Computed values

| Crystal | Symmetry | Functional | Volume per atom [Å³ per atom] |
|---|---|---|---|
| V₂MoTaC₂ | Pm | DFT (PBEsol) | 11.8 |